Compound, Space group, Theory, Result
Ba2CuMoO6, I4/mmm, r2SCAN, unit-cell volume 267.6 Å³; number of formula units Z 2; volume per atom 13.38 Å³
cubic perovskite LaAlO3, -, SevenNet-l3i5 (machine-learned potential), cell volume V 55.35 Å³; number of atoms in the cell 5
RbSrIrCl6, P312, r2SCAN+rVV10, unit-cell volume (Z = 1) 280.7 Å³; volume per atom 31.19 Å³
CaRu2BGe2, P4/mmm, r2SCAN, volume of the conventional unit cell 94.72 Å³; number of formula units Z 1
CdFeF4, P2_1/c, r2SCAN+U, cell volume (Z = 2) 163.3 Å³
In3AlP3As, R3m, PBEsol, unit cell volume (hexagonal axes) 591.8 Å³; number of formula units Z 3; volume per atom 24.66 Å³
NaSbTe2, R-3m, PBEsol, "conventional cell volume (hexagonal axes, 12 atoms) 370.5 Å³"
GaPO2S2, P1, r2SCAN, unit cell volume (6 atoms) 115.1 Å³
Rb2AgNbO4, I-42m, sX-LDA, volume of the unit cell (Z = 2) 312.0 Å³
A7 Sb, -, PET-OMat-S (machine-learned potential), volume of the conventional unit cell (hexagonal axes) 192.1 Å³; number of atoms in the cell 6
Zr2Ag2Zn15, R-3m, r2SCAN, volume of the conventional unit cell (hexagonal axes) 856.7 Å³; number of atoms in the cell 57; volume per atom 15.03 Å³
HfFeSi, Pnma, r2SCAN, unit cell volume (Z = 4) 178.8 Å³; volume per atom 14.90 Å³